Simulation summary

When H4O6P2Sr [#2] is calculated with r²SCAN+rVV10, the constant-volume specific heat capacity at 298 K is 0.691 J g⁻¹ K⁻¹.
We ran DFT-r2SCAN on LiRaYS3 [Cmcm] and found that its constant-volume specific heat capacity at 298 K is 0.324 J g⁻¹ K⁻¹.